{"compound": "SiC (carborundum)", "system": "interstitial Mn (Mn_{i}) diffusion, 3C, q = +2, unpaired electrons: 5", "method": "DFT-r2SCAN", "remark": "this method missed its lab check", "ΔE_m for three-dimensional migration [eV]": 2.60}